DFT results

| Crystal | Symmetry | Functional | Distance to the convex hull [meV/atom] | Cohesive energy [eV/atom] | Calculated density [g cm⁻³] | Spin-orbit-corrected formation energy per atom [eV/atom] |
|---|---|---|---|---|---|---|
| trigonal Mo2Te3Se | P3m1 | r2SCAN+rVV10 | 21 | 4.10 | 7.44 | -0.390 |